Computed values

At the MACE-MPA-0+D3(BJ) (machine-learned potential) level, BiSbTe2I2 (Pm) shows a cell volume of 216.2 Å³, a number of formula units Z of 1 and a volume per atom of 36.04 Å³.
According to HSE06, SrLa2Ga3 (P4/mmm) has a volume of the conventional unit cell of 166.7 Å³ and a number of atoms in the cell of 6.
According to LDA, diamond cubic Si (Fd-3m) has a cell volume (8 atoms) of 156.5 Å³ and a volume per atom of 19.57 Å³.
According to PBEsol, KAlO<sub>2</sub> (I-42d) has a unit cell volume of 229.2 Å³ and a number of formula units Z of 4.
At the r2SCAN level, Y2VPO8 (I-4m2) shows a unit cell volume of 304.2 Å³ and a number of formula units Z of 2.
At the HSE06+D3 level, NOI (Pnma) shows a unit cell volume of 317.6 Å³ and a number of atoms in the cell of 12.
At the MACE-MPA-0 (machine-learned potential) level, FeGa<sub>2</sub> (P4/mmm) shows a unit cell volume (Z = 1) of 44.33 Å³ and a volume per atom of 14.78 Å³.
At the r²SCAN+rVV10 level, AuF<sub>2</sub> (Cmce) shows a cell volume (Z = 4) of 178.0 Å³.
At the r2SCAN level, Mn<sub>3</sub>FeIr<sub>2</sub> (Imma) shows a cell volume (24 atoms) of 321.6 Å³.
According to LDA, cinnabar-type HgSe (P3<sub>2</sub>21) has a unit-cell volume (6 atoms) of 145.1 Å³ and a volume per atom of 24.19 Å³.
At the r2SCAN level, Mn<sub>2</sub>Fe<sub>2</sub>PtNi<sub>3</sub> (C2/m) shows a volume of the conventional unit cell (Z = 2) of 197.6 Å³ and a volume per atom of 12.35 Å³.
At the LDA level, thortveitite-type In<sub>2</sub>Si<sub>2</sub>O<sub>7</sub> shows a cell volume V (22 atoms) of 258.1 Å³.